Computed values

ScSb3Te6 (R-3m), Sn on Sb's site; r²SCAN+rVV10 with HSE06 band edges (remark: further charges may be stable); trap level E_t − E_v (0/-) 0.16 eV; trap depth E_c − E_t (0/-) 0.82 eV